Calculated properties

Crystal	Space group	Theory	Remark	Result
ReTa₄	#87	DFT-r2SCAN	-	total magnetic moment 0.00 μB per formula unit
(Se8)(SCl2)2	P1	r2SCAN+rVV10	-	magnetic moment 0.00 μB per formula unit
AgO2	P42/mnm	DFT-PBE	-	total spin moment 0.00 μB per formula unit
NiCu₂O₃	#59	r2SCAN+U	-	net magnetic moment 0.00 μB/formula unit
CaCuSb	P63/mmc	DFT-r2SCAN	-	net moment per formula unit 0.00 μB
BaPbHf2O6	Amm2	DFT-r2SCAN	-	magnetic moment per formula unit 0.00 μB
Sc₅La	#155	DFT-r2SCAN	-	total magnetic moment 1.3 μB per formula unit
K₂CdO₃	#9	r2SCAN+rVV10	-	total spin moment per formula unit 0.00 μB
rutile (TiO₂)	-	DFT-HSE06	-	net moment per formula unit 0.00 μB
Hg₂W₂Ta₅Ti₂B₁₆	#166	DFT-r2SCAN	-	magnetic moment 0.00 μB/formula unit
NbSe	#187	DFT-PBEsol	-	net moment per formula unit 0.00 μB
MnLi₆Cl₈	#225	PW91+U	other calculations of this phase find no net moment	magnetic moment per formula unit 5.00 μB
Ir₂MnHf	#225	v2-sregTM	-	total spin moment 4.92 μB per formula unit
L12 Ni₃Cu	-	DFT (LDA)	doubtful	total magnetic moment 1.35 μB per formula unit
Cr₅Li₄O₁₁	#12	DFT-r2SCAN	the magnetic order is undecided	net magnetic moment 6.0 μB/formula unit
TaVNbTiO₈	#6	SCAN	another spin order may be lower	magnetic moment per formula unit 3.01 μB